First-principles data

MgZr<sub>2</sub>N<sub>3</sub> [I4/mmm, No. 139] | r2SCAN | net moment: 0.00 μB per atom
Tl2TaCl4F2 [C2/m] | r²SCAN+rVV10 | net moment: 0.00 μB per atom
Ba<sub>2</sub>HgSe<sub>3</sub> [Pnma, No. 62] | r²SCAN+rVV10 | net moment: 0.00 μB per atom
AgSn<sub>2</sub>Se<sub>3</sub> [Immm, No. 71] | r²SCAN+rVV10 | net moment: 0.00 μB per atom
RbPuTeBr2 [Cmcm] | r²SCAN+rVV10 | net moment: 1.00 μB per atom
Na<sub>2</sub>ZnS<sub>2</sub> [Ibam, No. 72] | r2SCAN | net moment: 0.00 μB per atom
BiTiS<sub>3</sub> [Pnma, No. 62] | r²SCAN+rVV10 | net moment: 0.20 μB per atom
C12H10CuN2O6 [Cc] | r²SCAN+rVV10 | net moment: 0.00 μB per atom
V<sub>2</sub>PdPt<sub>3</sub> [Cmmm, No. 65] | r2SCAN | net moment: 0.00 μB per atom
Co<sub>2</sub>RhNi<sub>3</sub>Cd<sub>6</sub> [Immm, No. 71] | v2-sregTM | net moment: 0.24 μB per atom
Sc<sub>5</sub>W<sub>3</sub>IrHg [R3m, No. 160] | r²SCAN+rVV10 | net moment: 0.00 μB per atom
AcMnTeO<sub>6</sub> [Cc, No. 9] | r²SCAN+U | net moment: 0.44 μB per atom